First-principles data

- ordered Cs0.5KNa0.5AuAs in Pm: DFT-PBEsol conventional cell volume 233.8 Å³, number of atoms in the cell 8
- Hf6C2N5 in R-3m: DFT (r2SCAN) cell volume (hexagonal axes, 39 atoms) 477.0 Å³
- Si3GeSn2 in Imm2: PET-OMat-S (machine-learned potential) volume of the unit cell (12 atoms) 309.1 Å³
- Ga3Ba2Si in P-6m2: DFT (r2SCAN) unit cell volume 167.0 Å³, number of atoms in the cell 6
- 2H-WSSe in P63mc: GFN1-xTB (tight binding) unit cell volume 106.6 Å³, number of formula units Z 2, volume per atom 17.76 Å³
- Sc2SrS4 in Cmcm: r²SCAN+rVV10 volume of the conventional unit cell 601.7 Å³, number of formula units Z 4
- (CH3NH3)2KRuBr6 in P-3m1: r²SCAN+rVV10 unit cell volume (24 atoms) 352.3 Å³
- Sr3MgO in Pm-3m: DFT (LDA) unit cell volume 136.9 Å³, number of formula units Z 1
- ordered BaAl0.25Ga0.75SiH in P3m1: MACE-MPA-0 (machine-learned potential) unit cell volume 334.2 Å³, number of atoms in the cell 16
- Co2OTe in P3m1: DFT-PBEsol volume of the conventional unit cell (4 atoms) 58.69 Å³
- Pt6TbCa in P4/mmm: DFT (r2SCAN) cell volume 136.2 Å³, number of formula units Z 1
- lanthanum monogermanide (LaGe) in Cmcm: PET-MAD-S 1.6 (machine-learned potential) unit-cell volume 213.8 Å³, number of formula units Z 4
- Ni4Fe in I4/m: DFT (r2SCAN) cell volume 107.8 Å³, number of atoms in the cell 10
- In3Ag2 in P-3m1: DFT (r2SCAN) unit cell volume 114.5 Å³, number of formula units Z 1
- ordered Ge1.5Sn1.5N4 in Cc: DFT (r2SCAN) unit-cell volume (56 atoms) 807.7 Å³, volume per atom 14.42 Å³
- Co2Ir2NbTi in Amm2: SevenNet-0 (machine-learned potential) unit-cell volume 165.8 Å³, number of atoms in the cell 12